Calculated properties

compound  case  method  remark  ε_vert(-1→0) − E_VBM [eV]  -1 → 0 charge transition level below the conduction band bottom, atoms fixed in the relaxed structure of charge state -1 [eV]  ε_vert(-2→-1) − E_VBM [eV]  -2 → -1 charge transition level below the conduction band bottom, atoms fixed in the relaxed structure of charge state -2 [eV]  ε_vert(-2→-3) − E_VBM [eV]  -2 → -3 charge transition level below the conduction band bottom, atoms fixed in the relaxed structure of charge state -2 [eV]
YO glass (atomic ratio Y:O = 40:60)  interstitial N atom, ⟨…⟩ over sites  HSE  this method missed its lab check; a learned potential made the glass  0.91  4.25  0.84  4.31  4.32  0.84